| Compound | Symmetry | Case | Theory | Calculated band gap E<sub>g</sub> [eV] | measured |
|---|---|---|---|---|---|
| Mg<sub>2</sub>SnSiAs<sub>4</sub> | I-4 | - | DD-RSH-CAM | 1.8 | - |
| USr2Li3S6 | C2/m | - | HSE06 | 2.9 | - |
| stannite CuZn<sub>2</sub>InS<sub>4</sub> | - | +0.8% uniaxial strain parallel to [110] | HSE06 | 2.0 | - |
| monoclinic WO3 | P21/c | - | B3LYP | 3.0 | band gap 2.7 eV |
| KAu<sub>6</sub>Sb<sub>2</sub> | P4/mmm | - | r2SCAN | 0.0 | - |
| Rb<sub>2</sub>PtS<sub>2</sub> | Immm | - | DD-r²SCANH with spin-orbit coupling | 3.0 | - |
| C<sub>6</sub>H<sub>4</sub>N<sub>2</sub>O<sub>4</sub> | P2<sub>1</sub>/c | - | PBEsol+D3(BJ) | 2.3 | - |
| AlSCl | P3m1 | - | HSE06+D3 | 5.0 | - |